Computed values

When monoclinic GdTlP₂Se₆ (P2₁, monoclinic) is calculated with r²SCAN+rVV10, the average volume per atom is 26.1 A^3/atom.